DFT results

Calculations on tetragonal ordered Cs0.5Rb0.5ClF (space group I4mm) with r²SCAN+rVV10 yield a density of 3.48 g/cm³, an energy above the lowest-energy combination of other phases of 8 meV atom⁻¹ and a cohesive energy of the solid of 3.06 eV atom⁻¹.